According to DFT (r2SCAN), Ca2ScNbO6 (C2/m) has an electron effective mass m* of 0.90 m_e.